When Cr8N in P42/mnm is calculated with DFT (r2SCAN), the unit cell volume (18 atoms) is 194.5 Å³. When Zr8SiC3 in R-3m is calculated with DFT (r2SCAN), the unit cell volume (hexagonal axes) is 683.0 Å³ and the number of atoms in the cell is 36.